Calculated properties

Compound & Space group & Theory & Result \\
\hline
YInBi & I4/mmm & r²SCAN+rVV10 & absorptive part of the interband relative permittivity at 3 eV 14; absorptive part of the interband relative permittivity at 5 eV 6.9 \\
Ni$_2$CuAgN & P4/mmm & r2SCAN & absorptive part of the interband relative permittivity at 0.5 eV 33; absorptive part of the interband relative permittivity at 0.75 eV 27; absorptive part of the interband relative permittivity at 1 eV 25; absorptive part of the interband relative permittivity at 1.25 eV 18; absorptive part of the interband relative permittivity at 1.5 eV 14; absorptive part of the interband relative permittivity at 2 eV 14 \\
SrCaPt$_8$B$_2$ & P6/mmm & r2SCAN & absorptive part of the interband relative permittivity at 3 eV 13; absorptive part of the interband relative permittivity at 5 eV 4.6 \\
Bi2Ge3S6 & R3m & r²SCAN+rVV10 & absorptive part of the interband relative permittivity at 3 eV 20; absorptive part of the interband relative permittivity at 5 eV 7.8 \\